Calculated properties

## tetragonal intermetallic BaGa2Al2 in I4/mmm
r2SCAN results
CIELAB lightness: 82
a*: -1
CIELAB b*: 1
C*ab: 1

## orthorhombic Sc4GeSiC in Cmcm
r2SCAN results
CIELAB lightness: 75
a*: -2
CIELAB b*: 6
C*ab: 6